DFT results

tetragonal magnesium orthosilicate (Mg₂SiO₄) (I4̄2d, #122) by r²SCAN -> n(Si 3p) per atom summed over filled states 0.9, normalized first moment of the occupied Si 3p projected density of states about the VBM -3.73 eV, n(O 2p) per atom summed over filled states 5.3, normalized first moment of the occupied O 2p projected density of states about the VBM -2.11 eV
RbLiMnBr4 (P21/m) by r²SCAN+U+rVV10 shifted to the HSE06 gap -> n_b(589 nm) 1.77, refractive index at 589 nm at 17° to the c axis 1.77, refractive index at 589 nm in a direction 31° from the a axis 1.81
tetragonal CsTaWN₄(100) surface (I4̄, #82) by r²SCAN+rVV10 (remark: perhaps lowered by a distortion) -> surface formation energy 1.50 J m⁻²
orthorhombic beryllium silicon nitride (Pna2₁, #33) by HSEsol -> calculated energy band gap 6.37 eV
triclinic C₄H₁₀CaN₈O₆ (P1̄, #2) by r²SCAN+rVV10 -> m*_DOS (electrons) 16 m_e, electron effective density of states (Nc) at 300 K 1.5e+21 per cm³, E_CB2 − E_CB1 0.10 eV, m_h 6.4 m_e, density-of-states mass m_d* for holes 6.4 m_e, effective valence band density of states (300 K) 4e+20 per cm³
orthorhombic Sr₂YIn₃ (Cmmm, #65) by r²SCAN -> Fermi-level DOS projected onto Sr 4d orbitals (per eV per Sr atom) 0.37, Fermi-level DOS projected onto Y 4d orbitals (per eV per Y atom) 0.64, Fermi-level DOS projected onto In 5s orbitals (per eV per In atom) 0.049, Fermi-level DOS projected onto In 5p orbitals (per eV per In atom) 0.42
rhombohedral Zr₅P₂S₄ (R3̄m, #166) by r²SCAN+rVV10 -> volume-specific absorption cross-section σ_abs/V of a small sphere in H₂O (400–700 nm) 23 μm²/μm³, volume-specific absorption cross-section σ_abs/V of a small sphere in H₂O (700–1350 nm) 4.4 μm²/μm³
tetragonal MnPt₆Ga (P4/mmm, #123) by r²SCAN -> shear modulus μ 74.7 GPa, elastic modulus 202 GPa, lateral contraction ratio ν 0.35, calculated density 18 g/cc, K 232 GPa, Ranganathan–Ostoja-Starzewski anisotropy index 0.36
monoclinic CoNiSi₂(100) surface (P2₁, #4), nonmagnetic calculation by r²SCAN -> work function Φ 4.82 eV
Zr2PtAl (Amm2) by r²SCAN -> calculated energy band gap 0.00 eV
GaGeSe3 (P-31m) by r²SCAN+rVV10 -> electric field gradient V_zz at Ga -0.58 ×10²¹ V/m², asymmetry parameter of the electric field gradient at Ga 0.00, Ga NQCC (absolute value) 2.42 MHz, highest NQR transition frequency for Ga 1.21 MHz, electric field gradient V_zz at Ge -7.16 ×10²¹ V/m², asymmetry parameter of the electric field gradient at Ge 0.00
ZrI2 (Pmn21) by HSE06 -> calculated energy band gap 0.72 eV; vs experiment: band gap 0.1 eV (β (WTe2 type), approximate, electrical)